Computed values

Q: What does r²SCAN give for NaLiSb2S4 in C2?
A: The avg. Bader vol. (Na) is 9.2 Å^3, the avg. Bader vol. (Li) is 4.4 Å^3, the avg. Bader vol. (Sb) is 22.6 Å^3 and the avg. Bader vol. (S) is 31.6 Å^3.

Q: What does r²SCAN give for TiVC2 (titanium vanadium carbide) in #166?
A: The avg. Bader vol. (Ti) is 7.6 Å^3, the avg. Bader vol. (V) is 7.5 Å^3 and the avg. Bader vol. (C) is 11.3 Å^3.

Q: What does r2SCAN+rVV10 give for C17H14N2O3 in #2?
A: The avg. Bader vol. (C) is 10.0 Å^3, the avg. Bader vol. (H) is 5.2 Å^3, the avg. Bader vol. (O) is 17.5 Å^3 and the avg. Bader vol. (N) is 15.1 Å^3.

Task: estimate the r2SCAN+rVV10 result for rock-salt SrSe in Fm-3m.
Answer: avg. Bader vol. (Sr) 19.5 Å^3 and avg. Bader vol. (Se) 41.3 Å^3

Q: What does r²SCAN give for Mg3Pd2Al9 in Immm?
A: The avg. Bader vol. (Mg) is 6.5 Å^3, the avg. Bader vol. (Pd) is 28.2 Å^3 and the avg. Bader vol. (Al) is 18.6 Å^3.

Task: estimate the r²SCAN result for Pt7Ge2B2 in #65.
Answer: avg. Bader vol. (Pt) 17.5 Å^3, avg. Bader vol. (Ge) 12.7 Å^3 and avg. Bader vol. (B) 6.2 Å^3

Q: What does r2SCAN+rVV10 give for Ca5Cd3Br16 (calcium cadmium bromide) in #8?
A: The avg. Bader vol. (Ca) is 13.6 Å^3, the avg. Bader vol. (Cd) is 17.1 Å^3 and the avg. Bader vol. (Br) is 39.1 Å^3.

Task: estimate the r²SCAN result for intermetallic Ba2RhGa3 in #194.
Answer: avg. Bader vol. (Ba) 26.7 Å^3, avg. Bader vol. (Rh) 24.1 Å^3 and avg. Bader vol. (Ga) 23.2 Å^3

Q: What does r2SCAN+rVV10 give for C13H13N3O5 in #2?
A: The avg. Bader vol. (C) is 9.5 Å^3, the avg. Bader vol. (H) is 5.0 Å^3, the avg. Bader vol. (O) is 16.3 Å^3 and the avg. Bader vol. (N) is 11.1 Å^3.

Q: What does r2SCAN+rVV10 give for C12H7Cl2NO6 in #7?
A: The avg. Bader vol. (C) is 8.9 Å^3, the avg. Bader vol. (H) is 3.8 Å^3, the avg. Bader vol. (O) is 16.3 Å^3, the avg. Bader vol. (N) is 13.8 Å^3 and the avg. Bader vol. (Cl) is 28.7 Å^3.

Task: estimate the r²SCAN result for intermetallic CaMg3Zn4 in #51.
Answer: avg. Bader vol. (Ca) 14.7 Å^3, avg. Bader vol. (Mg) 8.1 Å^3 and avg. Bader vol. (Zn) 29.2 Å^3

Task: estimate the r²SCAN result for Zr4MnGa3 in Pmm2.
Answer: avg. Bader vol. (Zr) 16.8 Å^3, avg. Bader vol. (Mn) 20.6 Å^3 and avg. Bader vol. (Ga) 22.0 Å^3

Q: What does r2SCAN+rVV10 give for BaSrMnS3 (barium strontium manganese sulfide) in #62?
A: The avg. Bader vol. (Ba) is 25.5 Å^3, the avg. Bader vol. (Sr) is 19.4 Å^3, the avg. Bader vol. (Mn) is 13.3 Å^3 and the avg. Bader vol. (S) is 31.1 Å^3.

Task: estimate the r²SCAN result for mercury chromium sulfide in #227.
Answer: avg. Bader vol. (Hg) 23.9 Å^3, avg. Bader vol. (Cr) 9.9 Å^3 and avg. Bader vol. (S) 23.2 Å^3

Q: What does r²SCAN give for RaBiAtO6 in P312?
A: The avg. Bader vol. (Ra) is 31.2 Å^3, the avg. Bader vol. (Bi) is 13.0 Å^3, the avg. Bader vol. (At) is 15.3 Å^3 and the avg. Bader vol. (O) is 17.9 Å^3.

Task: estimate the r²SCAN result for La2Rh6GeB in #59.
Answer: avg. Bader vol. (La) 19.6 Å^3, avg. Bader vol. (Rh) 18.7 Å^3, avg. Bader vol. (Ge) 13.8 Å^3 and avg. Bader vol. (B) 6.5 Å^3